Calculated properties

Mn2SeTe (space group C222) by RPBE → magnetic moment 0.00 μB per formula unit
Li4BaTe3 (space group R-3m) by r2SCAN+rVV10 → magnetic moment per formula unit 0.00 μB
rock-salt NbC by r2SCAN+D3 → magnetic moment per formula unit 0.00 μB
Ta2Co (space group I4/mcm) by DFT-r2SCAN → net magnetic moment 0.00 μB per formula unit
GaVTe4 (space group P2/m) by r2SCAN+D3(BJ) → total magnetic moment per formula unit 0.00 μB
La2SbCl2 (space group P-3m1) by r2SCAN+rVV10 → total magnetic moment 0.00 μB per formula unit
CaCoF4 (space group I41/a) by r2SCAN+U → magnetic moment 0.00 μB per formula unit
CuScS2 (space group P3m1) by DFT-PBE → magnetic moment 0.00 μB per formula unit
Rb2Pb2S3 (space group I213) by r2SCAN+rVV10 → magnetic moment 0.00 μB/formula unit
CaCoPtO6 (space group P312) by PBEsol+SOC (remark: another spin order may be lower) → net magnetic moment 2.46 μB/formula unit
TlFeO3 (space group Pnma) by r2SCAN+U → total magnetic moment per formula unit 0.00 μB
BaTh2P2 (space group I4/mmm) by DFT-r2SCAN → total spin moment 0.00 μB per formula unit